Compound & Space group & Case & Functional & Result \\
\hline
C12H8Br2O & Ccc2 & - & r2SCAN+rVV10 & n(C 2p) per atom summed over filled states 2.8; carbon 2p band centre (filled states only, valence band top at zero) -5.04 eV; n(H 1s) per atom summed over filled states 0.7; hydrogen 1s band centre (filled states only, valence band top at zero) -6.12 eV; n(O 2p) per atom summed over filled states 4.3; oxygen 2p band centre (filled states only, valence band top at zero) -5.32 eV \\
P42/mnm MnF2(100) on C2/c Nb2O5(001) & - & - & r2SCAN+rVV10 & work per unit area to separate the interface into two free surfaces 0.592 J/m^2; minimum distance across the interface d_min 2.03 angstrom; interface dipole Δ -0.321 eV \\
Ca2Mg3Al & R-3m & - & r²SCAN & single-crystal elastic constant C11 72.6 GPa; single-crystal elastic constant C12 19.3 GPa; single-crystal elastic constant C13 17.0 GPa; single-crystal elastic constant C33 78.3 GPa; single-crystal elastic constant C44 25.5 GPa; single-crystal elastic constant C14 6.7 GPa \\
Ti3Mo2Ge3 & P6_3/mcm & - & r²SCAN & shear modulus 70 GPa; E-modulus 185 GPa \\
HfZr3Pd12 & P4/mmm & - & r²SCAN & L* 83; a* coordinate in CIELAB color space -1; CIELAB b* -4; colour coordinate C* (CIELAB) 5 \\
Fe2Ir6Zn & P42/mnm & - & r²SCAN & enthalpy of formation -0.07 eV atom⁻¹ \\
B2 WMo & - & - & r²SCAN & reflectance dip wavelength 580 nm; dip reflectance 54 % \\
Sr4Cu3Si & Pmm2 & - & r²SCAN & volume dependence of the magnetic moment, ∂ln m/∂ln V 2.40; modulus of hydrostatic compression 30.7 GPa \\
Fe2NbTe3 & P2_1/m & - & r2SCAN+rVV10 & Fe 3d partial density of states at the Fermi level per eV per Fe atom 0.30; Nb 4d partial density of states at the Fermi level per eV per Nb atom 0.32; Te 5s partial density of states at the Fermi level per eV per Te atom 0.003; Te 5p partial density of states at the Fermi level per eV per Te atom 0.081 \\
Ti2Be2C3 (0001) surface & P-3m1 & - & r²SCAN & surface energy γ 1.56 J/m^2 \\
KNaMoO2F4 & P4/nmm & - & r²SCAN & mean atomic volume 16.4 A^3/atom \\
GaMo4Te4Se4 (111) surface & F-43m & terminated by Mo over 3 Se, from the bulk band edges & r²SCAN & surface electron affinity χ 3.54 eV \\